Within scattering in proportion to the density of states in r2SCAN with spin-orbit coupling, chalcopyrite CGSe (temperature: 300, doping: 20) is found to have a S (p = 10²⁰ cm⁻³, T = 300 K, τ⁻¹ ∝ DOS) of 53 μV K⁻¹.